First-principles data

DFT-r2SCAN predicts that rutile-type ZrO2 [P42/mnm] has a total magnetization of 0.00 μB per formula unit. DFT-HSE06 predicts that BaSrTa2O7 [Immm] has a net moment per formula unit of 0.00 μB. DFT-r2SCAN predicts that double perovskite LiLa2ReO6 has a total magnetic moment of 0.00 μB/formula unit. DFT-HSE06 predicts that CoNi3 [P4/nmm] (remark: doubtful: the cell isn't fully relaxed) has a net moment of 4.39 μB/formula unit.